Computed values

According to LDA, AlBN$_2$ [P-4m2] (5 GPa) has a calculated minimum direct band gap of 3.023 eV.